Computed values

Bi6O16S2Zn (space group #5) by r2SCAN meta-GGA -> maximum polar-mode LO frequency ωLO 1191 cm⁻¹
AuPd6V (space group #123) by r2SCAN meta-GGA -> electric field gradient Vzz at V 1.79 ×10²¹ V/m², V-site field-gradient asymmetry parameter 0.00, magnitude of the V quadrupole coupling constant 2.26 MHz, highest ν_NQR(V) 0.484 MHz
F4InLi (space group #60) by r2SCAN meta-GGA -> 1D u_rms(Li) at 0 K 0.085 Å, 1D u_rms(In) at 0 K 0.035 Å, 1D u_rms(F) at 0 K 0.063 Å
N2SeZr2 (space group #194), As dopant on a Se site by HSE06 hybrid DFT -> (0/1-) charge transition level above the VBM 0.44 eV, (0/1-) charge transition level below the CBM 0.72 eV
YScSi2O7 (space group C2) by an estimate of Ce³⁺'s light (r2SCAN+U ΔSCF and a learned potential's force constants) -> Ce(III) luminescence Stokes shift (est.) 0.21 eV, estimated PL linewidth of each Ce(III) doublet component at T = 300 K 194 meV
BeH3K (space group #14) by r2SCAN meta-GGA -> magnitude of the Be quadrupole coupling constant 0.860 MHz, highest ν_NQR(Be) 0.447 MHz
ScPo (space group P63/mmc) by r2SCAN meta-GGA -> mass per unit volume 7.47 g/cm^3, ΔE vs. competing phases 15 meV atom⁻¹, atomisation energy per atom 4.07 eV per atom, electronic density of states at the Fermi level N(EF) 0.69 per eV per atom
C14H14N4O6 (space group #2) by r2SCAN+SOC -> valence-band spin splitting Δv 0.00 meV, valence-band spin-splitting coefficient α 0.00 eV Å, spin splitting ΔCB 0.00 meV, conduction-band spin-splitting constant α 0.00 eV Å
Sr2CoNpO6 (space group P21/c) by r2SCAN+U -> net magnetic moment μ 0.4 μB per atom
CrO4W (space group #12) by HSE06 hybrid DFT -> formation energy per atom -2.2 eV per atom
ZnSnO3 glass, missing O atom, mean over sites by HSE06 hybrid DFT (remark: this method failed its lab check; a learned potential made the glass; only 1 of 6 sites gave a value) -> (0/1-) charge transition level above the VBM 3.67 eV, (0/1-) charge transition level below the CBM -1.01 eV, (1-/2-) charge transition level above the VBM 2.87 eV, (1-/2-) charge transition level below the CBM -0.20 eV
bismuth sulfide (space group #12) by r2SCAN+SOC (remark: The undoped crystal's own electrons and holes change the coefficient by 10 μV/K or more up to 10¹⁹ per cm³ at 600 K and up to 10²⁰ at 900 K, and the second set's often at heavier doping and lower temperature too. Those values, of which some even have their sign reversed, hang on the gap, and on giving electrons and holes the same relaxation time. r2SCAN usually makes a gap too narrow. HSE06 gives these bands a gap of 0.62 eV) -> Seebeck coefficient along the maximum-conductivity direction at zero doping and T = 300 K -666 μV/K, Seebeck coefficient along the maximum-conductivity direction at zero doping and T = 600 K -418 μV/K, Seebeck coefficient along the maximum-conductivity direction at zero doping and T = 900 K -321 μV/K, Seebeck coefficient S of the undoped material at 300 K along the axis of second-highest conductivity 312 μV/K, Seebeck coefficient S of the undoped material at 600 K along the axis of second-highest conductivity -150 μV/K, Seebeck coefficient S of the undoped material at 900 K along the axis of second-highest conductivity -98 μV/K
NaCmSe2 (space group #166) by r2SCAN+rVV10 -> in-plane (ab) hole effective mass 1.0 m_e, hole effective mass along the c axis 1.2 m_e
Br4FeLi2 (space group #65) by r2SCAN+U -> elastic stiffness constant C44 14.9 GPa, elastic stiffness constant C55 10.6 GPa, elastic stiffness constant C66 15.3 GPa
O6Ra2SnZr (space group #225) by HSE06+BSE -> RI at 589 nm (incl. excitons) 2.193
CdZn2S3 (space group Cc) by r2SCAN meta-GGA -> maximum longitudinal piezoelectric stress coefficient 0.25 C m⁻², maximum longitudinal piezoelectric coefficient d33* 3.1 pC/N, maximum piezoelectric strain constant in shear 5.4 pC/N, magnitude of the hydrostatic piezoelectric coefficient dh 0.2 pC/N, max. longitudinal piezo voltage constant g 38.9 mV m/N, largest squared electromechanical coupling coefficient for thickness vibration 0.6 %